First-principles data

Q: What does DFT-LDA give for HfTaW2Si4 (space group Pmmm)?
A: The mean density of states in a window of roughly ±0.2 eV centred on EF is 0.548 states/eV per atom.